Simulation summary

At the r2SCAN meta-GGA level, Sr<sub>2</sub>PdIn<sub>8</sub> [No. 123] shows a lightness (L*) of 90, a CIE 1976 a* coordinate of -2, a CIELAB b* of 2 and a CIE 1976 a,b chroma of 3. According to r2SCAN meta-GGA, Pt<sub>2</sub>Ga<sub>2</sub>Al [No. 164] has a lightness (L*) of 71, a CIE 1976 a* coordinate of 2, a CIELAB b* of -6 and a CIE 1976 a,b chroma of 6. According to r2SCAN meta-GGA, ScMg<sub>2</sub>In [No. 38] has a lightness (L*) of 80, a CIE 1976 a* coordinate of 0.00, a CIELAB b* of 5 and a CIE 1976 a,b chroma of 5. At the r2SCAN meta-GGA level, ScRh<sub>2</sub>Ge [No. 63] shows a lightness (L*) of 74, a CIE 1976 a* coordinate of 1, a CIELAB b* of 5 and a CIE 1976 a,b chroma of 5.